* Rh2NiGe (space group P4/mmm): GGA-PBEsol lowest zone-centre optic mode frequency (negative when imaginary) 104.3 1/cm
* BaInPdCd (space group R3m): DFT-LDA lowest zone-centre optic mode frequency (negative when imaginary) 66.38 1/cm
* MgRh5 (space group R32), at 3 GPa: GGA-PBEsol lowest zone-centre optic mode frequency (negative when imaginary) 119.2 1/cm
* K2MgPbTe4 (space group I-42m): vdW-DF2 lowest zone-centre optic mode frequency (negative when imaginary) 36.87 1/cm
* Zr2CdAl (space group P4/mmm): GGA-PBEsol lowest zone-centre optic mode frequency (negative when imaginary) 98.05 1/cm
* Li2TlAsI6 (space group R-3): GGA-PBEsol lowest zone-centre optic mode frequency (negative when imaginary) 33.63 1/cm
* BaMg2S3 (space group Immm): PET-OMat-S (machine-learned potential) lowest zone-centre optic mode frequency (negative when imaginary) 69.76 1/cm
* Ga4Te2SeS (space group R3m): PET-MAD-S 1.6+D3(BJ) (machine-learned potential) lowest zone-centre optic mode frequency (negative when imaginary) 20.35 1/cm
* ordered Si0.25Ge0.75 (space group R3m), under biaxial strain of -3% in the (0001) plane: GFN1-xTB (tight binding) lowest zone-centre optic mode frequency (negative when imaginary) 43.74 1/cm
* BeAg2SnS4 (space group I-4): r2SCAN meta-GGA lowest zone-centre optic mode frequency (negative when imaginary) 36.05 1/cm, one-third of the trace of the high-frequency dielectric tensor 6.662, static refractive index n(0) averaged over directions 2.581
* Ba2BiTaO6 (space group R-3), at 20 GPa: r2SCAN meta-GGA lowest zone-centre optic mode frequency (negative when imaginary) 55.83 1/cm, one-third of the trace of the high-frequency dielectric tensor 5.246, static refractive index n(0) averaged over directions 2.290, optical birefringence (extraordinary minus ordinary) -0.026
* Mo2TaVC2 (space group Cm): PET-OMat-S (machine-learned potential) lowest zone-centre optic mode frequency (negative when imaginary) 135.4 1/cm
* Ag3PS4 (space group Pmn2_1), under biaxial strain of +0.5% in the (100) plane: GGA-PBEsol lowest zone-centre optic mode frequency (negative when imaginary) 31.20 1/cm
* TaNb2Mo5 (space group I4/mmm): PET-OMat-S (machine-learned potential) lowest zone-centre optic mode frequency (negative when imaginary) 144.9 1/cm
* Hf2Sn (space group Cmmm), under biaxial strain of +1% in the (100) plane: GGA-PBEsol lowest zone-centre optic mode frequency (negative when imaginary) 85.51 1/cm
* WCu2Ni (space group Pmmm): SOGGA lowest zone-centre optic mode frequency (negative when imaginary) 86.53 1/cm